[MACE-MPA-0 (machine-learned potential)] Sn2Ge3CSi4 [Cm, #8]: cell volume V = 425.6 Å³, number of formula units Z = 2
[SevenNet-l3i5 (machine-learned potential)] Zn2HfSnO6 [R3, #146]: volume of the conventional unit cell (hexagonal axes) = 354.7 Å³, number of atoms in the cell = 30